DFT results

formula & symmetry & theory & result \\
\hline
Cs4AcPa3O12 & Im-3m & r2SCAN & unit cell volume 738.8 Å³; number of atoms in the cell 40 \\
HfNb3GaC3 & P3m1 & r2SCAN & unit cell volume (8 atoms) 105.4 Å³ \\
La4Si2I & R-3m & r2SCAN+rVV10 & unit cell volume (hexagonal axes) 720.3 Å³; number of formula units Z 3 \\
orthorhombic lithium rhodanide (LiSCN) & Pmmn & r2SCAN+rVV10 & unit cell volume (8 atoms) 118.2 Å³; volume per atom 14.78 Å³ \\
tetragonal Li$_2$AgBiS$_4$ & I$\bar{4}$2m & r2SCAN+D4 & unit cell volume 363.0 Å³; number of atoms in the cell 16 \\
orthorhombic BaSrGa$_2$F$_{10}$ & Imm2 & HSE06 & unit cell volume (28 atoms) 451.6 Å³ \\
tetragonal barium copper sulfide fluoride (BaCuSF) & P4/nmm & r2SCAN & unit cell volume 151.9 Å³; number of formula units Z 2 \\
CrSbF8 & C2/c & r2SCAN+U & unit cell volume 689.6 Å³; number of formula units Z 4 \\
CSi5 & P3m1 & LDA & unit cell volume 98.32 Å³; number of formula units Z 1 \\
rhombohedral InGaSeTe & R3m & r2SCAN+D3(BJ) & unit cell volume (hexagonal axes) 719.1 Å³; number of formula units Z 6 \\
cubic CuIn$_2$ & Fm$\bar{3}$m & SevenNet-0 (machine-learned potential) & unit cell volume (12 atoms) 264.9 Å³; volume per atom 22.08 Å³ \\
tetragonal Rb$_2$PBr$_5$ & I4mm & r2SCAN & unit cell volume 572.7 Å³; number of atoms in the cell 16; volume per atom 35.80 Å³ \\
tetragonal neodymium ditelluride (NdTe$_2$) & P4/nmm & MACE-MPA-0 (machine-learned potential) & unit cell volume (Z = 2) 184.3 Å³; volume per atom 30.72 Å³ \\
tetragonal Zr$_4$ZnGa & P4/mcc & r2SCAN & unit cell volume (Z = 2) 242.8 Å³; volume per atom 20.23 Å³ \\
InSiCN & P3m1 & SCAN & unit cell volume 50.19 Å³; number of formula units Z 1 \\
cubic NbSeI & F$\bar{4}$3m & PET-MAD-S 1.6 (machine-learned potential) & unit cell volume 1308 Å³; number of atoms in the cell 48 \\
InGaPSb & P3m1 & PBEsol & unit cell volume 107.9 Å³; number of formula units Z 1 \\
NaTaCl6 & P-31c & r2SCAN+rVV10 & unit cell volume 408.0 Å³; number of atoms in the cell 16 \\
C38-type manganese aluminum germanide & - & PBEsol & unit cell volume 86.28 Å³; number of formula units Z 2 \\
rhombohedral Ni$_6$Al$_2$In$_7$ & R3 & PET-OMat-S (machine-learned potential) & unit cell volume (hexagonal axes) 776.5 Å³; number of formula units Z 3 \\
monoclinic trilithium vanadate (Li$_3$VO$_4$) & P2/c & r2SCAN & unit cell volume 133.6 Å³; number of atoms in the cell 16 \\
B3 beryllium telluride & - & PET-OMAD-S+D3(BJ) (machine-learned potential) & unit cell volume 170.5 Å³; number of formula units Z 4 \\
tetragonal Fe$_3$Pt$_4$Cu & P4/mmm & r2SCAN & unit cell volume 110.6 Å³; number of formula units Z 1 \\
orthorhombic Ba$_{14}$SrIr & Imm2 & r2SCAN & unit cell volume 3871 Å³; number of atoms in the cell 64 \\